Simulation summary

Ru2NiAl3 in P4/mmm | HSE | conventional cell volume 76.64 Å³ | number of formula units Z 1 | volume per atom 12.77 Å³
Nb4C3 in R-3m | MACE-MPA-0 (machine-learned potential) | conventional cell volume (hexagonal axes) 264.8 Å³ | number of formula units Z 3
Pb6CdTeO10 in C222_1 | r²SCAN | conventional cell volume (Z = 4) 1225 Å³
SrPt2Si2 in I4/mmm | r²SCAN | conventional cell volume 185.7 Å³ | number of formula units Z 2
Zr3Cu2Zn7 in R-3m | r²SCAN | conventional cell volume (hexagonal axes) 559.1 Å³ | number of formula units Z 3
La2FeSi in R3m | r2SCAN+rVV10 | conventional cell volume (hexagonal axes, Z = 3) 338.9 Å³
Fe6PtNi in P-6m2 | PET-OMat-S (machine-learned potential) | conventional cell volume 93.72 Å³ | number of formula units Z 1 | volume per atom 11.72 Å³
Li3CuV4O12 in C2 | PBE+U | conventional cell volume 653.6 Å³ | number of atoms in the cell 40
Mg2Zn2S3Te in Amm2 | r2SCAN+rVV10 | conventional cell volume 370.2 Å³ | number of formula units Z 2
YCdInO4 in R3m | rev-vdW-DF2 | conventional cell volume (hexagonal axes, Z = 3) 322.7 Å³ | volume per atom 15.36 Å³
CdZnS2 in P3m1 | PET-MAD-S 1.6 (machine-learned potential) | conventional cell volume 89.50 Å³ | number of formula units Z 1 | volume per atom 22.38 Å³
In2BP2As in I-4m2 | PET-OMat-S (machine-learned potential) | conventional cell volume 258.4 Å³ | number of formula units Z 2
HfMo2N in Cmmm | LDA | conventional cell volume (8 atoms) 111.6 Å³
Li2B4O7 in I4_1cd | r²SCAN | conventional cell volume (Z = 8) 933.9 Å³
BaPtSn in Pnma | r²SCAN | conventional cell volume (Z = 4) 316.7 Å³
BaCoCuP2 in I-4m2 | r²SCAN | conventional cell volume 186.5 Å³ | number of atoms in the cell 10